Calculated properties

Calculations on ErMn₂O₅ in Pbam, orthorhombic (T/K = 600) with r2SCAN+U yield a size of cubic forces relative to harmonic forces in per cent for classical thermal motion of 19, a four-phonon scattering as a percentage of all scattering of heat-carrying phonons of 8 and a 100 × κC/(κP + κC) of 14.

With DFT-r2SCAN, we obtain for 3C-aluminum nitride (T/K = 600) a size of cubic forces relative to harmonic forces in per cent for classical thermal motion of 17, a four-phonon scattering as a percentage of all scattering of heat-carrying phonons of 6 and a 100 × κC/(κP + κC) of 1.

With DFT-r2SCAN, we obtain for BaPt4As6 in C2/c (at 300 K) a size of cubic forces relative to harmonic forces in per cent for classical thermal motion of 13, a four-phonon scattering as a percentage of all scattering of heat-carrying phonons of 3 and a 100 × κC/(κP + κC) of 1.

With DFT-r2SCAN, we obtain for BiNa₃O₄ in P2/c, monoclinic (T/K = 600) a size of cubic forces relative to harmonic forces in per cent for classical thermal motion of 26, a four-phonon scattering as a percentage of all scattering of heat-carrying phonons of 18 and a 100 × κC/(κP + κC) of 27.